First-principles data

Compound; Symmetry; Theory; Result
Pd₅Sn₃; #65; r2SCAN meta-GGA; "mean Bader atomic volume of palladium 17.3 Å3; mean Bader atomic volume of tin 16.9 Å3"
LuSbZr; #139; r2SCAN meta-GGA; "mean Bader atomic volume of lutetium 17.5 Å3; mean Bader atomic volume of zirconium 19.9 Å3; mean Bader atomic volume of antimony 35.8 Å3"
MgP₂Ru₂; #139; r2SCAN meta-GGA; "mean Bader atomic volume of magnesium 6.2 Å3; mean Bader atomic volume of ruthenium 18.1 Å3; mean Bader atomic volume of phosphorus 15.8 Å3"
Bi₄Ca₃Rh₂; #12; r²SCAN+rVV10; "mean Bader atomic volume of calcium 15.2 Å3; mean Bader atomic volume of rhodium 22.7 Å3; mean Bader atomic volume of bismuth 36.6 Å3"
BPt₆SiSr₂; #166; r2SCAN meta-GGA; "mean Bader atomic volume of strontium 16.9 Å3; mean Bader atomic volume of platinum 21.6 Å3; mean Bader atomic volume of silicon 11.3 Å3; mean Bader atomic volume of boron 6.0 Å3"
FePdP6; C2/m; r2SCAN meta-GGA; "mean Bader atomic volume of iron 10.3 Å3; mean Bader atomic volume of palladium 15.8 Å3; mean Bader atomic volume of phosphorus 16.2 Å3"
Ga₂O₇V₂; #15; r²SCAN+U; "mean Bader atomic volume of gallium 7.9 Å3; mean Bader atomic volume of vanadium 7.8 Å3; mean Bader atomic volume of oxygen 14.2 Å3"
Ga₂LaMg₂Zn₂; #166; r2SCAN meta-GGA; "mean Bader atomic volume of lanthanum 24.0 Å3; mean Bader atomic volume of magnesium 7.8 Å3; mean Bader atomic volume of zinc 21.8 Å3; mean Bader atomic volume of gallium 30.0 Å3"
La4Mo2O11; P42/n; r²SCAN+U; "mean Bader atomic volume of lanthanum 18.1 Å3; mean Bader atomic volume of molybdenum 9.2 Å3; mean Bader atomic volume of oxygen 13.5 Å3"
LiThNS; P4/nmm; r2SCAN meta-GGA; "mean Bader atomic volume of lithium 3.4 Å3; mean Bader atomic volume of thorium 20.5 Å3; mean Bader atomic volume of nitrogen 13.3 Å3; mean Bader atomic volume of sulfur 33.3 Å3"
LaRb₃S₆Sm₂; #12; r²SCAN+rVV10; "mean Bader atomic volume of rubidium 27.9 Å3; mean Bader atomic volume of lanthanum 21.3 Å3; mean Bader atomic volume of samarium 18.1 Å3; mean Bader atomic volume of sulfur 34.3 Å3"
LaCrTiO6; P-31c; r²SCAN+U; "mean Bader atomic volume of lanthanum 19.0 Å3; mean Bader atomic volume of chromium 6.2 Å3; mean Bader atomic volume of titanium 6.7 Å3; mean Bader atomic volume of oxygen 13.6 Å3"
GdKO₂; #166; r2SCAN meta-GGA; "mean Bader atomic volume of potassium 18.9 Å3; mean Bader atomic volume of gadolinium 15.0 Å3; mean Bader atomic volume of oxygen 16.3 Å3"
AuC₂Sc₄; #63; r2SCAN meta-GGA; "mean Bader atomic volume of scandium 11.3 Å3; mean Bader atomic volume of gold 33.0 Å3; mean Bader atomic volume of carbon 19.1 Å3"
BS₂Y₃; #70; r2SCAN meta-GGA; "mean Bader atomic volume of yttrium 15.1 Å3; mean Bader atomic volume of boron 25.1 Å3; mean Bader atomic volume of sulfur 27.4 Å3"
Nb₂O₇Tl₄; #164; r²SCAN+rVV10; "mean Bader atomic volume of thallium 29.9 Å3; mean Bader atomic volume of niobium 11.8 Å3; mean Bader atomic volume of oxygen 16.2 Å3"
Co₄SnTi₃; #123; r2SCAN meta-GGA; "mean Bader atomic volume of titanium 9.8 Å3; mean Bader atomic volume of cobalt 15.5 Å3; mean Bader atomic volume of tin 18.2 Å3"
Ba₄In₃Pd; #25; r2SCAN meta-GGA; "mean Bader atomic volume of barium 34.6 Å3; mean Bader atomic volume of palladium 39.1 Å3; mean Bader atomic volume of indium 45.1 Å3"
Sc6SnAs2Se3; C2/m; r2SCAN meta-GGA; "mean Bader atomic volume of scandium 11.6 Å3; mean Bader atomic volume of tin 34.7 Å3; mean Bader atomic volume of arsenic 30.6 Å3; mean Bader atomic volume of selenium 30.4 Å3"
Ag₉Au₂Cu; #2; r2SCAN meta-GGA; "mean Bader atomic volume of copper 13.3 Å3; mean Bader atomic volume of silver 16.7 Å3; mean Bader atomic volume of gold 19.3 Å3"
K2SrP2O7; P21/c; r2SCAN meta-GGA; "mean Bader atomic volume of potassium 19.8 Å3; mean Bader atomic volume of strontium 17.4 Å3; mean Bader atomic volume of phosphorus 2.9 Å3; mean Bader atomic volume of oxygen 17.4 Å3"
Sr2MnPt3Sb4; P-4m2; r2SCAN meta-GGA; "mean Bader atomic volume of strontium 19.4 Å3; mean Bader atomic volume of manganese 15.6 Å3; mean Bader atomic volume of platinum 26.7 Å3; mean Bader atomic volume of antimony 25.5 Å3"
BaNiPaSe₄; #11; r²SCAN+rVV10; "mean Bader atomic volume of barium 26.2 Å3; mean Bader atomic volume of nickel 12.9 Å3; mean Bader atomic volume of protactinium 20.0 Å3; mean Bader atomic volume of selenium 28.0 Å3"
Ag₄Zn₃; #191; r2SCAN meta-GGA; "mean Bader atomic volume of silver 18.1 Å3; mean Bader atomic volume of zinc 13.4 Å3"